HSE06 + spin-orbit coupling run on KScO2 (space group R-3m), electrons finished: Seebeck coefficient at 300 K (doping 1e+18 per cm³) = -563 μV/K, Seebeck coefficient at 300 K (doping 1e+19 per cm³) = -366 μV/K, Seebeck coefficient at 300 K (doping 1e+20 per cm³) = -179 μV/K, Seebeck coefficient at 300 K (doping 1e+21 per cm³) = -52 μV/K
r²SCAN + spin-orbit coupling run on orthorhombic CsF2O2P (space group Pnma, No. 62), holes (remark: The holes are so heavy that they may hop rather than move in bands, which the calculation assumes) finished: Seebeck coefficient at 300 K (doping 1e+18 per cm³) = 795 μV/K, Seebeck coefficient at 300 K (doping 1e+19 per cm³) = 597 μV/K, Seebeck coefficient at 300 K (doping 1e+20 per cm³) = 398 μV/K, Seebeck coefficient at 300 K (doping 1e+21 per cm³) = 198 μV/K
HSE06 + spin-orbit coupling run on triclinic Ge7Si9 (space group P1, No. 1), conduction electrons finished: Seebeck coefficient at 300 K (doping 1e+18 per cm³) = -511 μV/K, Seebeck coefficient at 300 K (doping 1e+19 per cm³) = -315 μV/K, Seebeck coefficient at 300 K (doping 1e+20 per cm³) = -134 μV/K, Seebeck coefficient at 300 K (doping 1e+21 per cm³) = -38 μV/K
r²SCAN + spin-orbit coupling run on BiSbTe3 (space group P21/m), holes (remark: The undoped crystal's own electrons and holes change the coefficient by 10 μV/K or more up to 10¹⁸ per cm³ at 300 K, up to 10²⁰ at 600 K and up to 10²⁰ at 900 K, and the second set's often at heavier doping and lower temperature too. Those values, of which some even have their sign reversed, hang on the gap, and on giving electrons and holes the same relaxation time. r2SCAN usually makes a gap too narrow. HSE06 gives these bands a gap of 0.33 eV) finished: Seebeck coefficient at 300 K (doping 1e+18 per cm³) = 359 μV/K, Seebeck coefficient at 300 K (doping 1e+19 per cm³) = 377 μV/K, Seebeck coefficient at 300 K (doping 1e+20 per cm³) = 204 μV/K, Seebeck coefficient at 300 K (doping 1e+21 per cm³) = 56 μV/K
HSE06 + spin-orbit coupling run on Mg6ZrO8 (space group Fm-3m), electrons finished: Seebeck coefficient at 300 K (doping 1e+18 per cm³) = -368 μV/K, Seebeck coefficient at 300 K (doping 1e+19 per cm³) = -176 μV/K, Seebeck coefficient at 300 K (doping 1e+20 per cm³) = -82 μV/K
r²SCAN + spin-orbit coupling run on hexagonal P3ScZn3 (space group P63/mmc, No. 194), conduction electrons (remark: The undoped crystal's own electrons and holes change the coefficient by 10 μV/K or more up to 10¹⁸ per cm³ at 300 K, up to 10¹⁹ at 600 K and up to 10²⁰ at 900 K, and the second set's often at heavier doping and lower temperature too. Those values, of which some even have their sign reversed, hang on the gap, and on giving electrons and holes the same relaxation time. r2SCAN usually makes a gap too narrow) finished: Seebeck coefficient at 300 K (doping 1e+18 per cm³) = -621 μV/K, Seebeck coefficient at 300 K (doping 1e+19 per cm³) = -449 μV/K, Seebeck coefficient at 300 K (doping 1e+20 per cm³) = -254 μV/K, Seebeck coefficient at 300 K (doping 1e+21 per cm³) = -72 μV/K
HSE06 + spin-orbit coupling run on tetragonal La2O5S2Zr2 (space group I4/mmm, No. 139), holes finished: Seebeck coefficient at 300 K (doping 1e+18 per cm³) = 498 μV/K, Seebeck coefficient at 300 K (doping 1e+19 per cm³) = 301 μV/K, Seebeck coefficient at 300 K (doping 1e+20 per cm³) = 129 μV/K, Seebeck coefficient at 300 K (doping 1e+21 per cm³) = 31 μV/K
HSE06 + spin-orbit coupling run on tetragonal Au2CaO4 (space group I41/a, No. 88), conduction electrons finished: Seebeck coefficient at 300 K (doping 1e+18 per cm³) = -614 μV/K, Seebeck coefficient at 300 K (doping 1e+19 per cm³) = -416 μV/K, Seebeck coefficient at 300 K (doping 1e+20 per cm³) = -223 μV/K, Seebeck coefficient at 300 K (doping 1e+21 per cm³) = -69 μV/K